First-principles data

| Formula | Symmetry | Method | Remark | Result |
|---|---|---|---|---|
| Gd4NS3Cl3 | P63mc | DFT (r2SCAN) | - | nearest neighbours (Gd–N) 2.21 Å; nearest neighbours (Gd–S) 2.72 Å; nearest neighbours (Gd–Cl) 2.84 Å |
| Pd3Sr2Si2 | C2/m | DFT (r2SCAN) | - | bulk modulus 70 GPa |
| NbNi3/β-Ga2O3(001) interface | - | r²SCAN with HSE06 band edges | this method failed its lab check | electron barrier 0.29 eV; hole barrier 3.89 eV |
| Pd4La2Sb3As | P-4m2 | DFT (r2SCAN) | - | states at the Fermi level 0.35 per eV per atom |